DFT results

crystal, symmetry, theory, result
LuScCu2O2Se2, P4mm, GGA-PBEsol, volume of the conventional unit cell 119.0 Å³; number of atoms in the cell 8
PtSr, "Cmcm, no. 63", GGA-PBE, unit cell volume (8 atoms) 216.3 Å³
ordered Sc0.25Ga0.5Al0.25N, "Cmmm, no. 65", HSE, conventional cell volume (16 atoms) 153.4 Å³; volume per atom 9.587 Å³
Co2Ni, "I41/amd, no. 141", PET-OMat-S (machine-learned potential), volume of the conventional unit cell 259.4 Å³; number of formula units Z 8; volume per atom 10.81 Å³
GaN2Sc, "P4/nmm, no. 129", r²SCAN+D3(BJ), unit cell volume 82.90 Å³; number of formula units Z 2; volume per atom 10.36 Å³
Ag2SnCl6, P-31m, r²SCAN+rVV10, unit cell volume (9 atoms) 212.8 Å³
N2Tl2Zr3, "P63mc, no. 186", r²SCAN+rVV10, cell volume (14 atoms) 238.3 Å³
HfS2Se4Zr2, "P3m1, no. 156", PET-OMAD-S+D3(BJ) (machine-learned potential), unit cell volume 196.3 Å³; number of atoms in the cell 9; volume per atom 21.81 Å³
Hf2CSn MAX phase, P63/mmc, PET-OMAD-S (machine-learned potential), unit cell volume 135.8 Å³; number of atoms in the cell 8
Ca2MgTe3, "R-3m, no. 166", r²SCAN+rVV10, unit cell volume (hexagonal axes) 538.9 Å³; number of formula units Z 3; volume per atom 29.94 Å³
Pb3S2Sn2Te3, "R3m, no. 160", r²SCAN, unit cell volume (hexagonal axes) 918.5 Å³; number of atoms in the cell 30
BiMnO3, "Cc, no. 9", r²SCAN+U, cell volume 248.4 Å³; number of atoms in the cell 20; volume per atom 12.42 Å³
O4SiTi, "P-421m, no. 113", r²SCAN, cell volume V (12 atoms) 108.6 Å³
PdPt, "Pmmn, no. 59", SCAN+rVV10, unit cell volume (4 atoms) 58.51 Å³; volume per atom 14.63 Å³
Cd3SSeTe, "Cm, no. 8", r²SCAN, volume of the conventional unit cell (24 atoms) 711.4 Å³
Co5PtAl6, Cmmm, r²SCAN, volume of the conventional unit cell 285.8 Å³; number of atoms in the cell 24; volume per atom 11.91 Å³